Computed values

At the r²SCAN+rVV10 level, Cs2Pu3Se6 (C2/m) shows an E_hull of 14 meV per atom, an atomisation energy per atom of 4.40 eV/atom, an electronic density of states at the Fermi level N(EF) of 0.69 per eV per atom, an unrenormalised electronic heat capacity coefficient of 18.0 mJ/(mol K²), a theoretical density of 6.21 g/cm^3 and a DFT+SOC formation energy of -1.767 eV/atom.
According to DFT (r2SCAN), LaSc4Si4 (No. 19) has an E_hull of 28 meV per atom, an atomisation energy per atom of 5.12 eV/atom, an electronic density of states at the Fermi level N(EF) of 0.72 per eV per atom, an unrenormalised electronic heat capacity coefficient of 15.21 mJ/(mol K²) and a theoretical density of 3.84 g/cm^3.
According to PBEsol+DMFT, WMoRu6 (No. 187) has an electronic specific heat coefficient of 22.944 mJ/(mol K²).
At the DFT (r2SCAN) level, Au3In (No. 221) shows an E_hull of 25 meV per atom, an atomisation energy per atom of 3.28 eV/atom, an electronic density of states at the Fermi level N(EF) of 0.30 per eV per atom, an unrenormalised electronic heat capacity coefficient of 2.80 mJ/(mol K²), a theoretical density of 15.93 g/cm^3 and a DFT+SOC formation energy of -0.115 eV/atom.